DFT results

LiCrAsO (Pmma, no. 51) was studied in r²SCAN, where its electronic DOS at the Fermi energy equals 0.10 per eV per atom.
Within r²SCAN, MnFeZn6 (P4/mmm, no. 123) is found to have an electronic DOS at the Fermi energy of 0.35 per eV per atom.
Within r²SCAN, TmRu2Si2 (I4/mmm, no. 139) is found to have an electronic DOS at the Fermi energy of 0.43 per eV per atom.
Cu4Zn8In (I4/mmm, no. 139) was studied in r²SCAN, where its electronic DOS at the Fermi energy equals 0.28 per eV per atom.
Ba4CaSb3O12 (Im-3m) was studied in r²SCAN, where its electronic DOS at the Fermi energy equals 0.10 per eV per atom.
Within r²SCAN+rVV10, CuGe2Te4 (P-42m, no. 111) is found to have an electronic DOS at the Fermi energy of 0.41 per eV per atom.
La6BiSb2Se3 (C2/m, no. 12) was studied in r²SCAN+rVV10, where its electronic DOS at the Fermi energy equals 0.45 per eV per atom.
Ba3Sn2N2 (P21/m, no. 11) was studied in r²SCAN+rVV10, where its electronic DOS at the Fermi energy equals 0.18 per eV per atom.
Within r²SCAN, Ag5In2 (Cccm, no. 66) is found to have an electronic DOS at the Fermi energy of 0.31 per eV per atom.
YSc2B6 (P6/mmm, no. 191) was studied in r²SCAN, where its electronic DOS at the Fermi energy equals 0.29 per eV per atom.
Within r²SCAN, Cs5Hg19 (I4/m) is found to have an electronic DOS at the Fermi energy of 0.36 per eV per atom.
La6Ir2Te3Se (C2/m, no. 12) was studied in r²SCAN+rVV10, where its electronic DOS at the Fermi energy equals 0.48 per eV per atom.
Within r²SCAN, MnAu (P4/mmm, no. 123) is found to have an electronic DOS at the Fermi energy of 0.34 per eV per atom.
RuBi4 (P4/nbm) was studied in r²SCAN+rVV10, where its electronic DOS at the Fermi energy equals 0.52 per eV per atom.
Within r²SCAN, RhPdGaAl (P4mm, no. 99) is found to have an electronic DOS at the Fermi energy of 0.32 per eV per atom.
RhPd4Pt15 (P4/mmm, no. 123) was studied in r²SCAN, where its electronic DOS at the Fermi energy equals 1.51 per eV per atom.
Within r²SCAN, BaZr2F11 (Ibam) is found to have an electronic DOS at the Fermi energy of 0.75 per eV per atom.
Within r²SCAN, Ce3NdPm2N6 (C2/m, no. 12) is found to have an electronic DOS at the Fermi energy of 0.52 per eV per atom.
Zr6In5Al (Immm, no. 71) was studied in r²SCAN, where its electronic DOS at the Fermi energy equals 0.56 per eV per atom.
Ti2RuGa2 (P4/mbm, no. 127) was studied in r²SCAN, where its electronic DOS at the Fermi energy equals 0.18 per eV per atom.
La2ZnSe (Cmcm, no. 63) was studied in r²SCAN+rVV10, where its electronic DOS at the Fermi energy equals 0.57 per eV per atom.
Mg6In2N (P4/mmm, no. 123) was studied in r²SCAN, where its electronic DOS at the Fermi energy equals 0.29 per eV per atom.
Within r²SCAN, Nb2RhPt6 (C2/m, no. 12) is found to have an electronic DOS at the Fermi energy of 0.51 per eV per atom.
MgAu3 (P63/mmc, no. 194) was studied in r²SCAN, where its electronic DOS at the Fermi energy equals 0.26 per eV per atom.
Sc4AuC2Sb (P-6m2, no. 187) was studied in r²SCAN, where its electronic DOS at the Fermi energy equals 0.36 per eV per atom.
Within r²SCAN, Ca2Rh (C2/m, no. 12) is found to have an electronic DOS at the Fermi energy of 0.48 per eV per atom.
Within r²SCAN, NbIrAl2 (P4/mmm, no. 123) is found to have an electronic DOS at the Fermi energy of 0.26 per eV per atom.
Within r²SCAN, BaMn2Sn2 (I4/mmm, no. 139) is found to have an electronic DOS at the Fermi energy of 0.14 per eV per atom.
Sr3Au8Bi (R3m, no. 160) was studied in r²SCAN, where its electronic DOS at the Fermi energy equals 0.33 per eV per atom.
HfNbIn2 (P4/mmm, no. 123) was studied in r²SCAN, where its electronic DOS at the Fermi energy equals 0.44 per eV per atom.
Within r²SCAN, CaPd4As3 (P4/mmm, no. 123) is found to have an electronic DOS at the Fermi energy of 0.45 per eV per atom.
Within r²SCAN, Sc2Pt (P-62m, no. 189) is found to have an electronic DOS at the Fermi energy of 1.04 per eV per atom.